r²SCAN predicts that trigonal SrGa2Ge2 in P-3m1, trigonal has an optical absorption per unit volume of a small spherical particle in water between 400 and 700 nm of 7.7 μm²/μm³ and an optical absorption per unit volume of a small spherical particle in water between 700 and 1350 nm of 2.0 μm²/μm³.

r²SCAN predicts that Sr3Rh2P in R-3c has an optical absorption per unit volume of a small spherical particle in water between 400 and 700 nm of 17 μm²/μm³ and an optical absorption per unit volume of a small spherical particle in water between 700 and 1350 nm of 3.5 μm²/μm³.

r²SCAN gives tetragonal Sr2CuO4 in I4/mmm, tetragonal an optical absorption per unit volume of a small spherical particle in water between 400 and 700 nm of 44 μm²/μm³ and an optical absorption per unit volume of a small spherical particle in water between 700 and 1350 nm of 14 μm²/μm³.

r²SCAN predicts that trigonal Pt3Cu2 in P-3m1, trigonal has an optical absorption per unit volume of a small spherical particle in water between 400 and 700 nm of 17 μm²/μm³ and an optical absorption per unit volume of a small spherical particle in water between 700 and 1350 nm of 3.0 μm²/μm³.

r²SCAN predicts that BaAu2Ga3 in C2/m has an optical absorption per unit volume of a small spherical particle in water between 400 and 700 nm of 18 μm²/μm³ and an optical absorption per unit volume of a small spherical particle in water between 700 and 1350 nm of 4.3 μm²/μm³.

r²SCAN gives BaAg6In4 in P-6 an optical absorption per unit volume of a small spherical particle in water between 400 and 700 nm of 21 μm²/μm³ and an optical absorption per unit volume of a small spherical particle in water between 700 and 1350 nm of 3.3 μm²/μm³.

r²SCAN predicts that cubic La5Ru3Zn2 in I213, cubic has an optical absorption per unit volume of a small spherical particle in water between 400 and 700 nm of 12 μm²/μm³ and an optical absorption per unit volume of a small spherical particle in water between 700 and 1350 nm of 3.7 μm²/μm³.

r²SCAN gives rhombohedral SrMgAg4In2 in R-3m, rhombohedral an optical absorption per unit volume of a small spherical particle in water between 400 and 700 nm of 20 μm²/μm³ and an optical absorption per unit volume of a small spherical particle in water between 700 and 1350 nm of 3.2 μm²/μm³.

r2SCAN+rVV10 predicts that Pd3SnTe in Pmmn has an optical absorption per unit volume of a small spherical particle in water between 400 and 700 nm of 23 μm²/μm³ and an optical absorption per unit volume of a small spherical particle in water between 700 and 1350 nm of 3.8 μm²/μm³.

r²SCAN gives Ir6Zn5Ga in Immm an optical absorption per unit volume of a small spherical particle in water between 400 and 700 nm of 21 μm²/μm³ and an optical absorption per unit volume of a small spherical particle in water between 700 and 1350 nm of 5.8 μm²/μm³.

r²SCAN gives monoclinic Pt7Sn3 in C2/m, monoclinic an optical absorption per unit volume of a small spherical particle in water between 400 and 700 nm of 12 μm²/μm³ and an optical absorption per unit volume of a small spherical particle in water between 700 and 1350 nm of 2.9 μm²/μm³.

r²SCAN gives monoclinic La3Pd2Zn4 in C2/m, monoclinic an optical absorption per unit volume of a small spherical particle in water between 400 and 700 nm of 29 μm²/μm³ and an optical absorption per unit volume of a small spherical particle in water between 700 and 1350 nm of 3.5 μm²/μm³.